First-principles data

compound; space group; functional; remark; magnetic moment per formula unit [μB]
Cd2Sn2Sb3N; C2; r2SCAN meta-GGA; -; 0.00
Ba6Ni3ScHfOsO18; R3m; r2SCAN meta-GGA; -; 0.00
Ac5RuS4; C2/m; r2SCAN meta-GGA; -; 0.00
orthorhombic BaTb₂MgO₅; Pnma, No. 62; r2SCAN meta-GGA; 4f moments left out; 0.00
triclinic MnV(PO₄)₂(OH)₂; P1̄, No. 2; r²SCAN+U; -; 4.0
SrNi2Ag6In3; P6/mmm; DFT (PBE); -; 0.00
rhombohedral CaN₇; R3̄m, No. 166; r2SCAN meta-GGA; -; 0.00
rhombohedral NaSrI₃; R3̄, No. 148; r2SCAN meta-GGA; -; 0.00
wurtzstannite Cu₂HgGeS₄; -; r2SCAN meta-GGA; -; 0.00
UTa2B6; P6/mmm; r2SCAN meta-GGA; -; 1.2
orthorhombic WCrP₂; Pmc2₁, No. 26; r2SCAN meta-GGA; -; 0.00
monoclinic PbAu₂O₂; C2/c, No. 15; r²SCAN+rVV10; -; 0.00
hexagonal NaSc₂Ti₄Nb₄N₁₁; P6₃mc, No. 186; r2SCAN meta-GGA; -; 0.00
cubic Th₃Sb₄; I4̄3d, No. 220; r²SCAN+rVV10; -; 0.00
orthorhombic Li₂PbMgO₄; Pmn2₁, No. 31; r2SCAN meta-GGA; -; 0.00
orthorhombic NaMnAsO₄; Pnma, No. 62; DFT-LDA; not the ground state; 5.00
tetragonal SnS₂; I4/mcm, No. 140; r²SCAN+rVV10; -; 0.00
trigonal Ti₃NbAl₂; P3̄m1, No. 164; r²SCAN+rVV10; -; 0.00
orthorhombic Ba₂CuPdO₄; Pmma, No. 51; r2SCAN meta-GGA; -; 0.00
rhombohedral Cr₂(SO₄)₃; R3̄, No. 148; r²SCAN0; in its own antiferromagnetic order; 0.00
cubic FeIrGe; F4̄3m, No. 216; r2SCAN meta-GGA; -; 3.0
hexagonal TiCrAs; P6̄2m, No. 189; DFT-LDA; -; 0.00
rhombohedral NaV₂Cl₆; R3, No. 146; r²SCAN+U; -; 5.00
Rb4Au2O; I4/mmm; r2SCAN meta-GGA; -; 0.00